Computed values

Compound	Symmetry	Theory	Result	observed
antiperovskite Mn3ZnN	Pm-3m	r2SCAN, harmonic, at constant volume	harmonic heat capacity at 298 K by r2SCAN 107.0 J/(mol K)	-
CoAl	R-3m	r²SCAN	mean linear thermal expansion coefficient at 300 K 8.460 10⁻⁶/K; mean Grüneisen parameter at 300 K 1.600; heat capacity at constant pressure at 300 K 43.32 J/(mol K); entropy at 298.15 K 40.78 J/(mol K)	CoAl (cubic, Pm-3m): standard entropy = 54.4 J/(mol K) (298 K)
Cu2 Si2 Zr1	#139	r2SCAN, harmonic	ratio of the lowest phonon gap's upper edge to its lower (1 if there is no gap) by r2SCAN 1.51; zero-point energy by r2SCAN 43.7 meV per atom; vibrational entropy at 298 K by r2SCAN 132.5 J/(mol K)	-
B2 Nb1 Ni1	#62	r²SCAN	energy above hull 0.0 meV/atom; cohesive energy 6.54 eV/atom; states at Fermi level 0.23 per eV per atom; unenhanced Sommerfeld coefficient 2.20 mJ/(mol K²); density 7.52 g/cm³	-
Ba2 Sn1 Te3	#164	r2SCAN+rVV10	vibrational entropy (50 K) 70.8 J/(mol K); vibrational entropy (100 K) 153.6 J/(mol K); vibrational entropy (200 K) 250.8 J/(mol K); vibrational entropy (298 K) 309.6 J/(mol K); vibrational entropy (600 K) 413.4 J/(mol K); vibrational entropy (1000 K) 489.6 J/(mol K)	-
Co1 N6 Ti5	#12	r²SCAN	energy above hull 46 meV/atom; cohesive energy 6.35 eV/atom; states at Fermi level 0.35 per eV per atom; unenhanced Sommerfeld coefficient 10.0 mJ/(mol K²); density 5.61 g/cm³	-
Co1 Mo1 Rh2	#38	PBEsol+DMFT	electronic heat capacity coefficient γ 15.396 mJ/(mol K²)	-
Mo1 Sb2 Se1	#14	r²SCAN	energy above hull 0.0 meV/atom; cohesive energy 3.63 eV/atom; states at Fermi level 0.22 per eV per atom; unenhanced Sommerfeld coefficient 2.04 mJ/(mol K²); density 6.84 g/cm³; formation energy with spin-orbit coupling -0.312 eV/atom	-